{"compound": "tetragonal Mn2Sb", "space_group": "P4/nmm", "measured": "ordered moment 2.13 μB (Cu2Sb type, for Mn, site M(I))", "method": "optB88-vdW", "local spin moment on Mn [μB]": 3.31}
{"compound": "amorphous Si3N4", "system": "interstitial Ti, mean over sites", "method": "HSE06", "remark": "this method failed its lab check in oxides; a learned potential made the glass", "U_eff = E(q+1) + E(q−1) − 2E(q) at q = +2 [eV]": 1.18, "U_eff = E(q+1) + E(q−1) − 2E(q) at q = +1 [eV]": 0.14}
{"compound": "scandium monotelluride", "space_group": "P63/mmc", "method": "HSE06", "remark": "without LO-TO splitting", "highest optical phonon frequency at Γ [1/cm]": 225}
{"compound": "Ir4 La1 Zn1", "space_group": "P-6m2", "method": "r2SCAN", "5d-projected local density of states at the Fermi level per eV per lanthanum atom": 0.22, "4f-projected local density of states at the Fermi level per eV per lanthanum atom": 0.071, "5d-projected local density of states at the Fermi level per eV per iridium atom": 0.91, "3d-projected local density of states at the Fermi level per eV per zinc atom": 0.015}
{"compound": "O3 Sr2 Zn1", "space_group": "Pnma", "system": "Sr_Zn center", "method": "r²SCAN with HSE06 band edges", "luminescence band width at room temperature for capture of an electron by the defect with charge +1 [eV]": 0.55}
{"compound": "Y(OH)2Br", "space_group": "P21/m", "method": "r²SCAN+rVV10", "Vzz(Y) [×10²¹ V/m²]": 7.76, "η of the EFG at Y": 0.14, "Vzz(Br) [×10²¹ V/m²]": -10.1, "η of the EFG at Br": 0.93, "size of the Br NMR quadrupolar coupling CQ [MHz]": 75.3, "highest ν_NQR(Br) [MHz]": 42.8}
{"compound": "Ca3 Zn1", "space_group": "Pnma", "method": "r2SCAN", "light transmittance τv of a 10 nm layer [%]": 57, "hyperbolic window width [eV]": 0.00, "⟨ε2^inter⟩ (800–2500 nm)": 32}
{"compound": "Ag9 Ba1 Zn3", "space_group": "C2/m", "method": "r2SCAN", "hyperbolic window width [eV]": 0.00, "⟨ε2^inter⟩ (800–2500 nm)": 45}
{"compound": "Ac2 Hf1 O6 Sr1", "space_group": "R3", "method": "r²SCAN shifted to the HSE06 gap", "n∞": 1.97, "electronic dielectric constant": 3.87, "RI at 589 nm": 2.00, "long-wavelength birefringence": 0.024, "refractive-index anisotropy at 589 nm": 0.025, "Abbe number": 42}
{"compound": "Cu4 Mn1 S7 Si2", "space_group": "C2", "method": "r2SCAN", "highest lattice vibrational frequency [1/cm]": 554, "maximum ωLO(Γ) [1/cm]": 550, "phonon band center [1/cm]": 239, "Debye temperature ΘD based on the mean phonon frequency ⟨ω⟩ [K]": 458, "maximum phonon gap [1/cm]": 47, "vibrational zero-point energy [meV per atom]": 44.4}
{"compound": "C18H20Ag2N4O6S2", "space_group": "P-1", "method": "r²SCAN+rVV10", "silver 4d occupation number per atom": 9.8, "centre of gravity of the occupied Ag 4d states with respect to the top of the valence band [eV]": -2.04, "carbon 2p occupation number per atom": 2.8, "centre of gravity of the occupied C 2p states with respect to the top of the valence band [eV]": -5.37, "oxygen 2p occupation number per atom": 4.7, "centre of gravity of the occupied O 2p states with respect to the top of the valence band [eV]": -4.16}
{"compound": "Pd2 Pt1 Sb1", "space_group": "P4/mmm", "method": "r2SCAN", "average partial charge on palladium by Bader partitioning [e]": -0.13, "average partial charge on platinum by Bader partitioning [e]": -0.51, "average partial charge on antimony by Bader partitioning [e]": 0.76}